First-principles data

We ran DFT (r2SCAN) on Br2CaCd (R-3m) (remark: doubtful: two programs disagree under PBEsol) and found that its unit cell volume (hexagonal axes) is 504.4 Å³ and its number of atoms in the cell is 12.

When Mn3Pt (P63/mmc) is calculated with DFT-PBEsol, the unit-cell volume (8 atoms) is 91.98 Å³.

We ran rev-vdW-DF2 on I2Pb (Pmmn) and found that its unit-cell volume (Z = 2) is 260.6 Å³ and its volume per atom is 43.44 Å³.

We ran DFT (r2SCAN) on AgK2NbS4 (Fddd) and found that its unit cell volume is 1790 Å³ and its number of formula units Z is 8.

When Hf3ZrN2 (Amm2) is calculated with SevenNet-l3i5 (machine-learned potential), the unit-cell volume (12 atoms) is 189.1 Å³.

When HfN5Ti4 (I4/m) is calculated with GFN1-xTB (tight binding), the unit cell volume is 186.3 Å³ and the number of formula units Z is 2.

We ran DFT-PBEsol on Sr3HfFeRuO9 (P3m1) and found that its conventional cell volume (15 atoms) is 179.0 Å³.

We ran r2SCAN+U on NiSnO3 (R3c) and found that its unit cell volume (hexagonal axes) is 330.9 Å³ and its number of atoms in the cell is 30.

We ran DFT (r2SCAN) on FeSi22O44(AsO4) (P1) and found that its cell volume (72 atoms) is 918.7 Å³.

When MoRu (P4/mmm) is calculated with r2SCAN+rVV10, the unit cell volume is 29.07 Å³ and the number of atoms in the cell is 2.

When C5N4 (R3c) is calculated with BEEF-vdW, the unit-cell volume (hexagonal axes, Z = 6) is 880.4 Å³ and the volume per atom is 16.30 Å³.

When CoIr2Tc4W (Amm2) is calculated with DFT (r2SCAN), the volume of the conventional unit cell is 223.7 Å³ and the number of formula units Z is 2.

We ran PET-OMat-S (machine-learned potential) on NiO2Sr (Cmcm) and found that its conventional cell volume is 228.7 Å³ and its number of formula units Z is 4.

We ran r2SCAN+SOC on PbVZr (I4/mmm) and found that its unit cell volume (12 atoms) is 243.4 Å³.

We ran hybrid DFT (HSE06) on PtSSn (Pca21) and found that its unit cell volume is 230.3 Å³ and its number of formula units Z is 4.

We ran AM05 on HfN4Ti2V (P2/m) (remark: doubtful) and found that its unit cell volume is 77.48 Å³ and its number of formula units Z is 1.

When θ-Ni2Si (P63/mmc) is calculated with GFN1-xTB (tight binding), the unit-cell volume is 76.27 Å³, the number of formula units Z is 2 and the volume per atom is 12.71 Å³.

When AsKRh (P4/nmm) is calculated with rev-vdW-DF2, the volume of the conventional unit cell is 164.3 Å³ and the number of atoms in the cell is 6.

When MnSnVO6 (P21/c) is calculated with r2SCAN+U+rVV10, the unit-cell volume (Z = 4) is 421.6 Å³.

We ran DFT (r2SCAN) on CaO6SrTeZn (Cm) and found that its unit cell volume (20 atoms) is 244.5 Å³.

We ran DFT (r2SCAN) on ScZr3 (P63/mmc) and found that its unit-cell volume is 188.5 Å³ and its number of formula units Z is 2.

We ran r2SCAN+U on AuF6FeRb2 (C2/m) and found that its unit cell volume is 347.2 Å³ and its number of formula units Z is 2.

We ran rVV10 on Br5I3V4 (Cm) (remark: not the ground state) and found that its unit cell volume is 683.7 Å³, its number of formula units Z is 2 and its volume per atom is 28.49 Å³.

We ran r2SCAN+rVV10 on PoSb (Fm-3m) and found that its unit-cell volume (Z = 4) is 264.4 Å³.

When Cl4K2Pd (P4/mmm) is calculated with PET-MAD-S 1.6 (machine-learned potential), the conventional cell volume is 203.7 Å³, the number of formula units Z is 1 and the volume per atom is 29.10 Å³.

When 3R-LiTiS2 (R-3m) is calculated with DFT (r2SCAN), the unit cell volume (hexagonal axes) is 195.0 Å³ and the number of formula units Z is 3.

We ran DFT-PBEsol on Ba2Lu2Ag2SeS5 (Cm) and found that its unit cell volume is 564.8 Å³, its number of formula units Z is 2 and its volume per atom is 23.53 Å³.

When Se (C2/m) is calculated with DFT (LDA), the cell volume is 134.8 Å³ and the number of atoms in the cell is 6.

When Br6Li2U (C2/m) is calculated with r2SCAN+U, the conventional cell volume (Z = 2) is 543.8 Å³.

We ran r2SCAN+D4 on ordered Ta1.5Nb0.5Se (P4mm) and found that its unit cell volume is 114.4 Å³, its number of atoms in the cell is 6 and its volume per atom is 19.07 Å³.

When AlCuY (C2/m) is calculated with MACE-MPA-0 (machine-learned potential), the cell volume V (Z = 4) is 234.3 Å³.

When Fe2Nb9Ru (C2/m) is calculated with DFT (r2SCAN), the conventional cell volume (Z = 2) is 389.2 Å³.